Simulation summary

Within AM05, NiCu7 (Fm-3m) is found to have a formation energy from the elements of 0.00 eV per atom.
Zr6Sn2O (Fm-3m) was studied in DFT-r2SCAN, where its formation energy from the elements equals -0.90 eV per atom.
BiSbTe3 (Pmn21) was studied in SevenNet-0+D3(BJ) (machine-learned potential), where its formation energy from the elements equals -0.14 eV per atom.
Within MS0, W3Ru (Pm-3m, cubic) is found to have a formation energy from the elements of 0.26 eV per atom.
Mg4MnPt15 (P4/mmm, tetragonal) was studied in DFT-r2SCAN, where its formation energy from the elements equals -0.60 eV per atom.
Within SCAN+rVV10, Mo3Bi (Pm-3n, cubic) is found to have a formation energy from the elements of 0.52 eV per atom.
PdAg4Au7 (P3m1, trigonal) was studied in DFT-r2SCAN, where its formation energy from the elements equals -0.07 eV per atom.
Cu2Ti3O8 (C2/m) was studied in DFT-r2SCAN, where its formation energy from the elements equals -2.45 eV per atom.
Mn5Pt (C2/m) was studied in DFT-PBEsol (remark: doubtful), where its formation energy from the elements equals -0.10 eV per atom.
K4GeO3(NH2)2 (P2_1/c, monoclinic) was studied in DFT-r2SCAN, where its formation energy from the elements equals -1.09 eV per atom.
Within r²SCAN+rVV10, KPaPd2Sb2 (P-3m1, trigonal) is found to have a formation energy from the elements of -0.68 eV per atom.
Within DFT-r2SCAN, LaMgAu2Al2 (P-3m1) is found to have a formation energy from the elements of -0.70 eV per atom.
Within DFT-r2SCAN, Th7Co4Ge2Si7 (Pm) is found to have a formation energy from the elements of -0.72 eV per atom.
Mo3MnB3 (Cmcm, orthorhombic) was studied in DFT-r2SCAN, where its formation energy from the elements equals -0.45 eV per atom.
copper(II) orthophosphate (P2_1/c, monoclinic) was studied in DFT-r2SCAN, where its formation energy from the elements equals -1.66 eV per atom. Experiment gives Cu3(PO4)2 (P-1) a formation enthalpy of -2231.4 kJ/mol (298 K).
V4W3 (R-3m) was studied in MACE-MPA-0 (machine-learned potential), where its formation energy from the elements equals -0.08 eV per atom.